Formula	Symmetry	Functional	Result
Ga₁₆Ir₇Ti₆	Fm3̄m	r2SCAN	DOS at EF with SOC 0.43 per eV per atom
NiPtSi2	P21/m	r2SCAN	DOS at EF with SOC 0.35 per eV per atom; E_coh with spin-orbit coupling 5.33 eV/atom
La₃Ru₂Sn₇	Cmmm	r2SCAN	DOS at EF with SOC 0.55 per eV per atom
Ca2Ni3CuSb4	P-4m2	r2SCAN	DOS at EF with SOC 0.42 per eV per atom
LiLu2Ir	Fm-3m	r2SCAN	DOS at EF with SOC 0.44 per eV per atom; E_coh with spin-orbit coupling 4.77 eV/atom
ScTaFe2	P4/mmm	r2SCAN	DOS at EF with SOC 0.30 per eV per atom; E_coh with spin-orbit coupling 5.21 eV/atom
AsPtS	Pca2₁	r2SCAN	DOS at EF with SOC 0.44 per eV per atom
Al₃C₃V₄W₂	C2/c	r2SCAN	DOS at EF with SOC 0.43 per eV per atom; E_coh with spin-orbit coupling 6.03 eV/atom
YWC2	Pnma	r2SCAN	DOS at EF with SOC 0.29 per eV per atom; E_coh with spin-orbit coupling 7.10 eV/atom
TaZn₈	I4/mmm	r2SCAN	DOS at EF with SOC 0.40 per eV per atom; E_coh with spin-orbit coupling 2.11 eV/atom
Ca3Pt2	P-3m1	r2SCAN	DOS at EF with SOC 0.38 per eV per atom; E_coh with spin-orbit coupling 4.13 eV/atom
Au₅La₆Ru	Immm	r2SCAN	DOS at EF with SOC 0.80 per eV per atom